{"compound": "Cl₄K₆Te", "space_group": "Cmcm, No. 63", "method": "r2SCAN+rVV10", "mean atoms-in-molecules (AIM) charge on K [e]": 0.82, "mean atoms-in-molecules (AIM) charge on Te [e]": -1.51, "mean atoms-in-molecules (AIM) charge on Cl [e]": -0.86}
{"compound": "CrEuO₆Te", "space_group": "P3̄1c, No. 163", "system": "evaluated at temperature T = 600 K", "method": "r²SCAN", "size of cubic forces relative to harmonic forces in per cent for classical thermal motion": 20, "percentage contribution of four-phonon processes to the scattering of heat-carrying phonons": 7, "Wigner coherence term as a percentage of total κL": 8}
{"compound": "yttrium ruthenium silicide Y₅Ru₄Si₁₄", "space_group": "P2₁/c, No. 14", "method": "r²SCAN", "ρλ along the worst axis [×10⁻¹⁶ Ω m²]": 60.1}
{"compound": "CsCl-type IrGa", "space_group": "Pm-3m", "method": "r²SCAN", "rms vibrational amplitude of iridium along a single axis at T = 298 K [angstrom]": 0.066, "rms vibrational amplitude of gallium along a single axis at T = 298 K [angstrom]": 0.067}